Calculated properties

Mg-on-Al or Mg-on-In substitutional defect at the interface of In₀.₅Al₀.₅As on (001) InP, 1.43×10¹⁴ per cm² by DFT-r2SCAN -> energy to transfer the dopant from the InP interior to the interface -0.06 eV, energy to transfer the dopant from the In₀.₅Al₀.₅As interior to the interface 0.01 eV, impurity energy difference (In₀.₅Al₀.₅As bulk minus InP bulk) -0.07 eV
tin substituted for germanium or silicon at the interface of Si₀.₅Ge₀.₅ grown on Si(110), 1.19×10¹⁴ per cm² by DFT-HSE06 (remark: the alloy is an ordered stand-in) -> ΔE_seg (bulk Si → interface) -0.01 eV, energy to transfer the dopant from the Si₀.₅Ge₀.₅ interior to the interface -0.02 eV, E(impurity in Si₀.₅Ge₀.₅) − E(impurity in Si) 0.01 eV, change in the band offsets of Si₀.₅Ge₀.₅ relative to Si -0.01 eV
In-on-Ge or In-on-Si substitutional defect at the interface of SiO₂ on (001) Si₀.₇₅Ge₀.₂₅, 1.66×10¹⁴ per cm² by DFT-r2SCAN (remark: an idealized interface; this method failed its lab check) -> energy to transfer the dopant from the Si₀.₇₅Ge₀.₂₅ interior to the interface -0.12 eV
B in place of Si at the interface of TiN(111) on Si(111), 1.95×10¹⁴ per cm² by DFT-r2SCAN (remark: the reference site may not be converged; a lone dopant may differ; an idealized interface; this method failed its lab check) -> ΔE_seg (bulk Si → interface) -1.97 eV
antimony substituted for germanium or silicon at the interface of Si₀.₅Ge₀.₅ grown on Si(001), 1.69×10¹⁴ per cm² by DFT-r2SCAN (remark: the alloy is an ordered stand-in) -> ΔE_seg (bulk Si → interface) 0.01 eV, energy to transfer the dopant from the Si₀.₅Ge₀.₅ interior to the interface -0.06 eV, E(impurity in Si₀.₅Ge₀.₅) − E(impurity in Si) 0.06 eV
B in place of Si at the interface of Er3Si5(0001) on Si(111), 0.65×10¹⁴ per cm² by DFT-r2SCAN (remark: another sort of site lies lower; the reference site may not be converged; an idealized interface; this method failed its lab check) -> ΔE_seg (bulk Si → interface) -0.41 eV, energy to transfer the dopant from the Er₃Si₅ interior to the interface -0.06 eV